We ran r²SCAN on La₂ReO₅ (I4/m, #87) and found that its V_zz at the La nucleus is 5.20 ×10²¹ V/m², its asymmetry parameter of the electric field gradient at La is 0.72, its magnitude of the La quadrupole coupling constant is 25.9 MHz, its highest-frequency La NQR line is 5.24 MHz, its V_zz at the Re nucleus is 51.4 ×10²¹ V/m² and its asymmetry parameter of the electric field gradient at Re is 0.00.

When Cs2AgGa3F12 (R-3m) is calculated with r2SCAN+SOC, the valence-band spin splitting Δ_v is 0.00 meV, the valence-band spin-splitting coefficient α is 0.00 eV Å, the spin-orbit-induced spin splitting in the conduction band is 0.00 meV and the conduction band spin splitting parameter α_c is 0.00 eV Å.

When the In₀.₁₂₅Al₀.₈₇₅As₀.₀₆₂₅P₀.₉₃₇₅–AlₓGa₁₋ₓAs (x = 0.8125) heterointerface, (001) orientation, at the in-plane lattice constant of AlAs₀.₅P₀.₅ is calculated with HSE06+SOC, the conduction band lineup (second layer measured from the first layer) is 0.267 eV, the valence band lineup (first layer measured from the second layer) is -0.551 eV, the calculated band gap E_g of the first layer is 2.112 eV and the calculated band gap E_g of the second layer is 1.828 eV.

When ScNi₂Zn (P4/mmm, #123) (lattice parameters set to TiNi₂Zn values) is calculated with r2SCAN+rVV10, the density of electronic states g(E) within roughly 0.2 eV on either side of the Fermi level is 0.456 states/eV per atom and the average v_F is 4.620 10⁵ m/s.

We ran r²SCAN on a (111)-oriented surface of Pt₂CuAl (P4/mmm, #123) (outermost layer Pt₂CuAl, subsurface Pt₂CuAl) and found that its isotropic part of the surface stress tensor (positive for tension) is 3.2 N/m.

When C₁₁H₁₅BINO₄ (P2₁, #4) is calculated with r2SCAN+rVV10, the enthalpy of formation is -0.41 eV atom⁻¹.

When Mg₄Rh₂PdAg (R-3m, #166) is calculated with r²SCAN, the Re ε_r at 633 nm wavelength is -7.6 and the ε″(633 nm) is 15.

When ZrTiGe2O8 (Immm) (at 5 GPa) is calculated with GGA-PBEsol, the lowest Γ-point phonon frequency excluding acoustic modes (imaginary reported as negative) is 35.02 cm⁻¹.

When CoNiPt2 (P4/mmm) is calculated with r²SCAN, the second-order elastic constant C11 is 422 GPa, the second-order elastic constant C12 is 107 GPa, the second-order elastic constant C13 is 171 GPa, the second-order elastic constant C33 is 311 GPa, the second-order elastic constant C44 is 124 GPa and the second-order elastic constant C66 is 66.4 GPa.

When ScTi₂Pt₉ (P4/mmm, #123) is calculated with r²SCAN, the lightness (L*) is 83, the redness (a*) is -3, the b* is 0.00 and the C* is 3.

When C₁₈H₁₆N₂O (P-1, #2) is calculated with r2SCAN+rVV10, the valence-band separation E_v1 − E_v2 is 0.16 eV.

When Zr₃Ni₂In₃ (P-62m, #189) is calculated with r²SCAN, the n(Zr 4d) per atom summed over filled states is 3.1, the barycentre of the filled part of the Zr 4d band referenced to the Fermi energy is -2.24 eV, the n(Ni 3d) per atom summed over filled states is 8.8, the barycentre of the filled part of the Ni 3d band referenced to the Fermi energy is -2.36 eV, the n(In 5s) per atom summed over filled states is 1.1 and the barycentre of the filled part of the In 5s band referenced to the Fermi energy is -6.29 eV.